First-principles data

AgZnGaS$_{3}$ in #8 | an optimally tuned hybrid (PBE-based) | tuned short-range Hartree–Fock exchange fraction: 28.5 % | spread of the Wannier function used for tuning: 2.12 Å²